{"compound": "Ta2WIr", "space_group": "Fm-3m, no. 225", "method": "SevenNet-l3i5 (machine-learned potential)", "lowest zone-center optical phonon frequency (negative if imaginary) [cm-1]": 21.44}
{"compound": "TaS2H", "space_group": "R3m, no. 160", "method": "rev-vdW-DF2", "lowest zone-center optical phonon frequency (negative if imaginary) [cm-1]": 256.4}
{"compound": "Ga4Te3Se", "space_group": "P3m1", "system": "at 3 GPa", "method": "r2SCAN+D3(BJ)", "lowest zone-center optical phonon frequency (negative if imaginary) [cm-1]": 26.45}
{"compound": "CeFeGe3", "space_group": "I4mm, no. 107", "method": "GGA-PBEsol", "lowest zone-center optical phonon frequency (negative if imaginary) [cm-1]": 105.9}
{"compound": "SrBO3", "space_group": "P1, no. 1", "system": "on the lattice of BaBO3", "method": "GGA-PBEsol", "lowest zone-center optical phonon frequency (negative if imaginary) [cm-1]": 67.17, "mean electronic dielectric constant ε_∞": 2.706, "static refractive index n(0) averaged over directions": 1.645}
{"compound": "Al4NAs2P", "space_group": "P3m1, no. 156", "method": "GFN1-xTB (tight binding)", "lowest zone-center optical phonon frequency (negative if imaginary) [cm-1]": 34.29}
{"compound": "La2PtO2", "space_group": "I4/mmm, no. 139", "method": "GGA-PBEsol", "lowest zone-center optical phonon frequency (negative if imaginary) [cm-1]": 42.70}
{"compound": "KLuO2", "space_group": "P63/mmc", "system": "+4.5% shear strain between [1-100] and [11-20]", "method": "HSE", "lowest zone-center optical phonon frequency (negative if imaginary) [cm-1]": 39.37}